Simulation summary

Calculations on Ag2Ga2Te3S (C2) with HSEsol (remark: without LO-TO splitting) yield a highest zone-center phonon frequency of 331 cm⁻¹.
Calculations on tetragonal CmTeCl (P4/nmm) with r2SCAN+rVV10 (remark: without LO-TO splitting) yield a highest zone-center phonon frequency of 264 cm⁻¹.
With DFT-r2SCAN, we obtain for monoclinic Sn2Ge3S2Te3 (Cm) ([100] axis strained uniaxially by +1%) (remark: without LO-TO splitting) a highest zone-center phonon frequency of 255 cm⁻¹.
With DFT-HSE06, we obtain for CaY2InN (P4/mmm) (remark: without LO-TO splitting) a highest zone-center phonon frequency of 404 cm⁻¹.
With MACE-MPA-0 (machine-learned potential), we obtain for rhombohedral Be2Zn3Se5 (R3m) (remark: without LO-TO splitting) a highest zone-center phonon frequency of 532 cm⁻¹.
Calculations on CaZnAsF (P4/nmm) with DFT-r2SCAN (remark: without LO-TO splitting) yield a highest zone-center phonon frequency of 314 cm⁻¹.
With DFT-HSE06, we obtain for rhombohedral YSc2AlN4 (R-3m) (pressurized to 9 GPa) (remark: without LO-TO splitting) a highest zone-center phonon frequency of 733 cm⁻¹.
Calculations on pyrochlore Ca2Ru2O7 with DFT-r2SCAN (remark: without LO-TO splitting) yield a highest zone-center phonon frequency of 764 cm⁻¹.